r²SCAN + spin-orbit coupling predicts that SbS₂ in C2/m has a SOC-induced valence-band spin splitting of 0.00 meV, a valence-band spin-splitting coefficient α of 0.00 eV Å, a CB spin splitting of 0.00 meV and a conduction-band spin-splitting coefficient α of 0.00 eV Å. r²SCAN + spin-orbit coupling gives InAsO₄ in I4₁/a a SOC-induced valence-band spin splitting of 0.00 meV, a valence-band spin-splitting coefficient α of 0.00 eV Å, a CB spin splitting of 0.00 meV and a conduction-band spin-splitting coefficient α of 0.00 eV Å.